We ran r2SCAN on RhCu4Al5 in C2/m (+3% biaxial strain in the (010) plane) and found that its longest Cu bond length in the first coordination shell is 2.929 Å and its ε_zz (z normal to the (010) plane) is -1.872 %.
When the Pt-Ni-Cu compound Pt2NiCu9 in Cmmm, orthorhombic (+1.5% biaxial strain in the (001) plane) is calculated with r2SCAN, the longest Cu bond length in the first coordination shell is 2.712 Å and the ε_zz (z normal to the (001) plane) is -2.417 %.